First-principles data

Crystal & Space group & Functional & Contrast of the mask's dense lines [%] & Mask's difference in best focus between two pitches [nm] \\
\hline
Ta$_9$Nb$_4$O$_{10}$ & P4/mmm & Meep, on r2SCAN & 95.3 & 6.9 \\
TbCuAs$_2$ & P4/nmm & Meep, on r2SCAN & 95.5 & 6.4 \\